DFT (PBE) run on LaLuAl2O6 (P-3m1) finished: heat of formation = -3.18 eV per atom
DFT (r2SCAN) run on Na3FeSnS5 (C222) finished: maximum on-site magnetic moment = 3.56 Bohr magnetons, magnetization = 0.00 T, FM stabilisation energy against the most favourable competing order = -364 meV per magnetic atom
r2SCAN-D4 run on framework Hf in ferrierite-type SiO₂ (2 Ge) finished: Eb(H2O) = 92.8 kJ mol⁻¹, theoretical density = 2.12 g cm⁻³, diameter of the largest sphere that can pass through the pores = 4.4 Å
a calculation of effective masses (r2SCAN on HSE06's structure, without spin-orbit coupling) run on LiSrSb (Pnma) finished: ⟨mh*⟩ = 0.36 m_0, electron effective mass for density of states calculations = 0.63 m_0, effective electron mass mn* in the direction of lowest mass = 0.21 m_0, largest principal value of the conduction-band effective mass tensor = 1.25 m_0, splitting between the lowest and next conduction bands at the conduction band minimum = 0.56 eV, density of states effective mass of holes mdh = 0.44 m_0
DFT (r2SCAN) run on Ag6SbAsS6 (R3) finished: cell volume per atom = 22.3 Å3/atom
DFT (PBE) run on RhPd7 (Fm-3m) finished: theoretical density = 11.61 g cm⁻³, ΔE vs. competing phases = 36 meV/atom, E_coh per atom = 3.93 eV per atom, total DOS at the Fermi energy = 2.17 per eV per atom
vdW-DF-cx run on cubic indium monophosphide (F-43m), (110) in-plane biaxial strain of +2% finished: E_strain = 7.692 meV/atom, mean in-plane stress σ∥ (positive = tensile) = 2.410 GPa
PBEsol+DMFT at 600 K with a fixed double counting, paramagnetic run on Co2Cu (P-3m1), double counting: fixed, kelvin: 600 finished: DMFT-calculated electronic gap of the paramagnet = 0.0 eV, effective mass enhancement from dynamical mean-field theory = 2.1, linear specific-heat coefficient γ (DMFT, per f.u.) = 31.0 mJ/(mol K²), largest screened local moment along one axis from paramagnetic DMFT = 0.7 Bohr magnetons, highest DMFT-calculated instantaneous local moment along the quantization axis = 1.60 Bohr magnetons
DFT (r2SCAN) run on Ba3La2Co3Te4 (R-3m) finished: heat of formation = -1.30 eV per atom
AM05 run on HgZnS2 (R3m) finished: lowest Γ-point phonon frequency excluding acoustic modes (imaginary reported as negative) = 34.83 cm-1
r2SCAN+rVV10 run on Sb3AsTe3 (R3m) finished: theoretical density = 6.40 g cm⁻³, ΔE vs. competing phases = 61 meV/atom, E_coh per atom = 2.74 eV per atom, total DOS at the Fermi energy = 0.027 per eV per atom
PET-MAD-S 1.6 (machine-learned potential) run on Hf2TiNbN4 (I-4m2) finished: lowest Γ-point phonon frequency excluding acoustic modes (imaginary reported as negative) = -38.50 cm-1
AM05 run on CsCl-type rhodium aluminide, at p = 1.5 GPa finished: cell volume per atom = 13.0 Å3/atom
DFT (r2SCAN) run on SbAsO4 (P21/m) finished: computed lowest direct bandgap = 4.06 eV
DFT (PBEsol) run on BaCd (Pm-3m) finished: cell volume per atom = 35.7 Å3/atom
DFT (r2SCAN) run on Y2ScB2N3 (Cmmm) finished: magnetization M = 0.00 μ_B/atom
hybrid DFT (HSE06) run on LaBiGeO6 (P312) finished: computed lowest direct bandgap = 3.75 eV
DFT (r2SCAN) run on Pt2SiP (Pmn21) finished: computed VBM–CBM gap = 0.00 eV
DFT (r2SCAN) run on Sr2GaNbO6 (R-3) finished: theoretical density = 5.87 g cm⁻³, ΔE vs. competing phases = -28 meV/atom, E_coh per atom = 5.97 eV per atom
DFT (PBEsol) run on SrN2 (strontium pernitride) (I4/mmm) finished: bulk resistivity at room temperature = 13.0 μΩ cm
DFT (r2SCAN) run on Li2HCl (R-3m), (10-10) surface, 6.7 Å film finished: E_surf = 0.41 J m-2
PBEsol on HSE06 bands + spin-orbit coupling run on B2NP (I-42d), (110) in-plane biaxial strain of +1% finished: electron mobility (directional average, 300 K) = 618.1 cm²/Vs, mean electron mobility in the plane of strain at 300 K = 582.0 cm²/Vs, 300 K electron mobility, perpendicular to the plane of strain = 690.4 cm²/Vs, average hole mobility in the strained plane at 300 K = 103.0 cm²/Vs, out-of-plane hole mobility at 300 K (normal to the strain plane) = 166.8 cm²/Vs
PBEsol interface lineup with HSE06 oxide band edges run on TiC electrode on a HfO2/SiO2 bilayer (1.2 nm/0.4 nm) with an oxygen plane containing 3 carbon and a contact plane containing 2 hafnium and 2 tantalum finished: Φm,eff = 4.53 eV
DFT (r2SCAN) run on Fe4NiPd2Au (P4/mmm) finished: cell volume per atom = 13.4 Å3/atom
DFT (r2SCAN) run on Fe6InGaH2 (Fm-3m) finished: theoretical density = 8.01 g cm⁻³, ΔE vs. competing phases = 65 meV/atom, E_coh per atom = 3.78 eV per atom, total DOS at the Fermi energy = 0.31 per eV per atom
DFT (LDA) run on Be4ReN5 (Cc), compare: mixture finished: V0 (LDA) = 8.24 Å3/atom, E_form calculated within the LDA = -0.912 eV per atom
DFT (r2SCAN) run on TlBaLaCuO5 (P21) finished: theoretical density = 7.70 g cm⁻³, E_coh per atom = 5.00 eV per atom
PBEsol+SOC run on NiAs-type PtSb (P63/mmc) finished: mean density of states in a window of roughly ±0.2 eV centred on EF = 0.454 states/eV per atom, mean Fermi speed = 7.047 10⁵ m/s
r2SCAN+rVV10 run on LiSc2Cu3P4 (P3m1) finished: photon-energy span of the hyperbolic band = 0.00 eV, CIELAB chroma C*ab = 2, lightness L* = 63, a* (+ red, − green) = -1, CIE 1976 colour parameter b* = 2, lowest plasma energy ħω_p over all polarisations = 3.15 eV
PET-OMat-S (machine-learned potential) run on AgCuSn2 (P-3m1) finished: modulus of rigidity (Hill average) = 17.42 GPa, E_VRH = 47.58 GPa, elastic stiffness c11 = 79.66 GPa, elastic stiffness c12 = 54.83 GPa, elastic stiffness c13 = 43.70 GPa, elastic stiffness c33 = 87.95 GPa
isotropic Eliashberg theory in PBEsol run on ThSbAs (I4/mmm) finished: superconducting Tc within the isotropic approximation to Eliashberg theory = 0.0 K
DFT (PBEsol) run on TaNb2CN2 (P-6m2) finished: lowest Γ-point phonon frequency excluding acoustic modes (imaginary reported as negative) = 134.0 cm-1, phonon resistivity ρph perpendicular to c at T = 300 K = 12.77 μΩ cm, phonon-limited resistivity along the c axis at 300 K = 79.45 μΩ cm, λ = 0.281, electron mean free path at 300 K = 8.135 nm